{"formula": "tetragonal In2AsN", "sg": "P-4m2", "xc": "BLYP", "cell volume V [Å³]": 94.66, "number of atoms in the cell": 4, "volume per atom [Å³]": 23.66}
{"formula": "La3VO6", "sg": "P-62m", "xc": "WC", "cell volume V [Å³]": 200.3, "number of atoms in the cell": 10, "volume per atom [Å³]": 20.03}